First-principles data

Compound; Symmetry; Method; Remark; Result
corundum-type indium(III) oxide; -; DFT (PBEsol); -; "cell volume V (hexagonal axes, Z = 6) 382.6 Å³; volume per atom 12.75 Å³"
β-iron monoboride; Pnma; DFT (PBE); -; cell volume V (8 atoms) 64.25 Å³
manganese aluminum bismuth phosphide MnAl31Bi16P16; C2; r2SCAN+rVV10; -; "cell volume V 3250 Å³; number of atoms in the cell 128"
trinickel tetrasulfide; Fd-3m; DFT (PBEsol); -; cell volume V (Z = 8) 807.5 Å³
La3SbAs2; Immm; PET-OMAD-S (machine-learned potential); -; "cell volume V 368.1 Å³; number of formula units Z 2; volume per atom 30.68 Å³"
η-Ti3N2; R-3m; r2SCAN meta-GGA; -; "cell volume V (hexagonal axes) 167.2 Å³; number of atoms in the cell 15"
MoSiC2; P6_3mc; MACE-MPA-0 (machine-learned potential); -; "cell volume V 93.09 Å³; number of atoms in the cell 8"
francium lutetium telluride FrLuTe2; P6_3/mmc; r2SCAN+D3(BJ); -; "cell volume V 306.9 Å³; number of atoms in the cell 8"
SrCu3Ag2 intermetallic; P6/mmm; r2SCAN meta-GGA; -; "cell volume V (6 atoms) 108.3 Å³; volume per atom 18.05 Å³"
SrAl2GeO6; P-1; DFT (PBEsol); -; "cell volume V 230.6 Å³; number of atoms in the cell 20"
Ca6Zn5Sn intermetallic; Immm; r2SCAN meta-GGA; -; "cell volume V 602.2 Å³; number of atoms in the cell 24; volume per atom 25.09 Å³"
calcium iridium boride CaIrB; C2/m; PET-OMAD-S (machine-learned potential); doubtful; "cell volume V (Z = 8) 420.9 Å³; volume per atom 17.54 Å³"
InAlPSb; P3m1; AM05; -; "cell volume V 109.8 Å³; number of atoms in the cell 4; volume per atom 27.45 Å³"
WRe4Al; F-43m; MACE-MPA-0 (machine-learned potential); -; "cell volume V 375.3 Å³; number of formula units Z 4"
iron iridium boride Fe3Ir4B; P6_3/mmc; r2SCAN meta-GGA; -; cell volume V (Z = 2) 203.2 Å³
RbKPb2S3; P-1; r2SCAN+rVV10; -; cell volume V (Z = 2) 432.3 Å³